Computed values

## C16H14O7 (P-1)
HSE06 results
theoretical bandgap: 2.57 eV

## rhombohedral Ca4Th3PuN8 (R-3m)
HSE06 results
theoretical bandgap: 1.67 eV

## trigonal MnNpI6 (P-31m)
HSE06 results
theoretical bandgap: 1.95 eV

## hexagonal Ba3CeNi2O9 (P6_3/mmc)
HSE06 results
theoretical bandgap: 3.14 eV